Simulation summary

1. H2SiO [P-4, no. 81]: r²SCAN+D4 total spin moment per formula unit 0.00 μB
2. IrNaRbF6 [P312, no. 149]: vdW-DF2 (remark: another spin order may be lower) net moment 1.00 μB/formula unit
3. chromium dioxide [Pnma, no. 62]: r²SCAN total magnetic moment 2.00 μB per formula unit
4. Ir2RhY3 [P4/mmm, no. 123]: r²SCAN net magnetisation per formula unit 0.30 Bohr magnetons
5. BeCu2SiO4 [C222, no. 21]: r²SCAN magnetic moment 0.00 μB per formula unit
6. Zn2CoSc3 [P4/mmm, no. 123]: GGA-PBEsol net magnetic moment 0.33 μB per formula unit
7. Bi6LaSbS12 [P21/m, no. 11]: optB88-vdW total magnetic moment 0.00 μB per formula unit
8. SrTbZn2Ga2 [P-3m1]: HISS (remark: another spin order may be lower) total magnetic moment per formula unit 6.09 μB
9. Ti3Hf3Ca2O14 [C2/c, no. 15]: r²SCAN net magnetic moment 0.00 μB per formula unit
10. TiY5N4 [C2/m, no. 12]: r²SCAN total spin moment 0.00 μB per formula unit
11. Ni2Co3RuTa2 [Cmmm, no. 65]: mBEEF (remark: another spin order may be lower) total spin moment 2.72 μB/formula unit
12. cubic HfRb2I6: r²SCAN+rVV10 magnetic moment 0.00 μB per formula unit